r2SCAN meta-GGA gives AsKZn [P-6m2] a computed band gap of 0.73 eV.